Calculated properties

crystal	symmetry	functional	net moment per formula unit [μB]
intermetallic Y3Pd7Au2	I4/mmm	r2SCAN	0.00